DFT results

According to hybrid DFT (HSE06), Rb2Se2S (space group Cmc21) has a computed band gap of 1.86 eV.
At the hybrid DFT (HSE06) level, ZnCuAg4 (space group C2/m) shows a computed band gap of 0.00 eV.
According to hybrid DFT (HSE06), ordered Ba2.5Sr0.5Ti2O7 (space group Amm2) (+1% [001] uniaxial strain, lateral dimensions fixed) has a computed band gap of 3.36 eV.
According to hybrid DFT (HSE06), NaSr2SbO (space group P4/mmm) has a computed band gap of 0.99 eV.